Computed values

We ran r2SCAN on orthorhombic Y₃AuC in Pnma and found that its interband ε2 (3 eV) is 8.4 and its interband ε2 (5 eV) is 6.8.